DFT results

## MgIn4SnS8 [R3m, #160]
DFT-r2SCAN results
absorption cross section per particle volume (C_abs/V) for a small sphere immersed in water, 400 to 700 nm: 3.2 μm²/μm³
absorption cross section per particle volume (C_abs/V) for a small sphere immersed in water, 700 to 1350 nm: 1.7 μm²/μm³